{"formula": "TlBi3Te2I6", "sg": "Pc", "xc": "HSE06 with spin-orbit coupling", "theoretical band gap [eV]": 0.7}
{"formula": "MnCa3O4", "sg": "C2/m", "xc": "r²SCAN+U", "volume [Å³ per atom]": 13}
{"formula": "Bi6Ga5In", "sg": "P3m1", "xc": "hybrid DFT (HSE06)", "volume [Å³ per atom]": 33}
{"formula": "In2SiS3", "sg": "P-1", "case": "valence-band holes", "xc": "HSE06 with spin–orbit coupling", "highest power factor over relaxation time (with a coefficient of at least 100 microvolt per K, 300 K) [×10¹⁰ W/(m K² s)]": 10}
{"formula": "Be2CaAs2", "sg": "P-3m1", "xc": "DFT (LDA)", "lowest optical phonon at the zone centre (negative if imaginary) [cm⁻¹]": 86.71}
{"formula": "Pt2Pd2Sn", "case": "(100) film, about 9 Å thick ({100} on the underlying tetragonal axes), with Co for the outermost Pd", "xc": "PBEsol+DMFT", "largest lasting moment of a d shell in the paramagnet [μB]": 1.882, "largest instantaneous moment of a d shell [μB]": 1.981}
{"formula": "CsV3[BP2O8(OH)2]2·2H2O", "sg": "C2/m", "xc": "r²SCAN+U and HSE06", "electronic permittivity": 2.78, "ionic permittivity": 4.45, "refractive index": 1.67, "birefringence": 0.023, "reflectance below the gap": 0.063, "electronic polarisability [Å³ per formula unit]": 37.2}
{"formula": "Au4SnGe2", "sg": "C2/m", "xc": "DFT (r2SCAN)", "states at Fermi level with spin-orbit coupling [per eV per atom]": 0.35}
{"formula": "Pt4Rh2Sb", "sg": "C2/m", "xc": "DFT (r2SCAN)", "interband ε2 (3 eV)": 12, "interband ε2 (5 eV)": 6.8}
{"formula": "CuAu-ordered AlGaN2", "sg": "P-4m2", "xc": "hybrid DFT (HSE06)", "theoretical band gap [eV]": 4.2}
{"formula": "Ta3GeB2", "sg": "P63/mmc", "xc": "DFT (r2SCAN)", "states at the Fermi level per eV per atom of its element (Ta 5d)": 0.59, "states at the Fermi level per eV per atom of its element (Ge 4s)": 0.013, "states at the Fermi level per eV per atom of its element (Ge 4p)": 0.28, "states at the Fermi level per eV per atom of its element (B 2p)": 0.084}
{"formula": "Ni2Co2PtHf", "sg": "Imm2", "case": "1/1 superlattice", "xc": "SevenNet-0 (machine-learned potential)", "elastic Debye temperature [K]": 305.9}
{"formula": "InAgTe2", "sg": "R3m", "xc": "hybrid DFT (HSE06)", "theoretical band gap [eV]": 0.0, "measured": "InAgTe2 (I-42d): band gap 1.0 eV"}
{"formula": "Co3Cs4F10", "sg": "P-1", "xc": "r²SCAN+U", "highest phonon frequency [cm-1]": 484, "mean phonon frequency [cm-1]": 195, "Debye temperature of the mean phonon frequency [K]": 373, "widest phonon gap [cm-1]": 17, "zero point energy [meV/atom]": 36.2, "isochoric specific heat at 298 K [J/(g K)]": 0.429}
{"formula": "Y2O3(110) (Ia-3) covered by GaSb(110) (F-43m)", "xc": "r²SCAN+rVV10", "work of separation [J/m²]": 0.55, "shortest distance across [Å]": 1.88, "interface dipole [eV]": 1.38}
{"formula": "V2LiO4", "sg": "R-3m", "xc": "hybrid DFT (HSE06)", "theoretical band gap [eV]": 0.4}
{"formula": "RhSrGeSi2", "sg": "I4mm", "case": "Ga-for-Si substitution, 1/10 substitution", "xc": "r²SCAN+SOC", "density of states within about 0.4 eV of the Fermi level [states/eV per atom]": 0.374}
{"formula": "patronite VS4", "sg": "C2/c", "xc": "r²SCAN+rVV10", "bulk modulus [GPa]": 22}
{"formula": "Pu2MnN2Te2", "sg": "C2/m", "xc": "DFT (r2SCAN)", "states at Fermi level with spin-orbit coupling [per eV per atom]": 0.33}
{"formula": "HfCd2PbO6", "sg": "R3", "xc": "DFT (r2SCAN)", "electron mass (in the ab plane) [m_e]": 0.26, "electron mass (along c) [m_e]": 0.29}
{"formula": "SrNiS2O8", "sg": "R-3", "xc": "r²SCAN+U", "quadrupole coupling size (Ni) [MHz]": 2.20, "highest NQR line (Ni) [MHz]": 1.10, "field gradient Vzz (S) [×10²¹ V/m²]": -0.25, "field gradient's asymmetry (S)": 0.00, "quadrupole coupling size (S) [MHz]": 0.419, "highest NQR line (S) [MHz]": 0.209}
{"formula": "HfMoO4", "sg": "Cmmm", "case": "(100) surface, 6.7 Å film", "xc": "PBEsol+DMFT", "largest lasting moment of a d shell in the paramagnet [μB]": 1.571, "largest instantaneous moment of a d shell [μB]": 2.107}
{"formula": "double perovskite RuHoBa2O6", "xc": "DFT (r2SCAN)", "mean Bader charge (Ba) [e]": 1.58, "mean Bader charge (Ho) [e]": 2.14, "mean Bader charge (Ru) [e]": 2.14, "mean Bader charge (O) [e]": -1.24}
{"formula": "GaSr4Sb(011) surface", "sg": "Pnma", "xc": "r²SCAN+rVV10", "work function [eV]": 2.5}